First-principles data

Tl₂Sn₂TaO₅ [Pc] by r2SCAN => magnetic moment 0.00 μB/formula unit
Ca2Pd6C [Fm-3m] by r2SCAN => net moment per formula unit 0.00 μB